{"formula": "Zn2Pb", "sg": "Fd-3m", "xc": "GGA-PBE", "unit cell volume [Å³]": 505.6, "number of atoms in the cell": 24}
{"formula": "K₃Tl₃NiBr₈", "sg": "R3̄m", "xc": "r2SCAN+U+rVV10", "volume of the unit cell (hexagonal axes) [Å³]": 1624, "number of formula units Z": 3}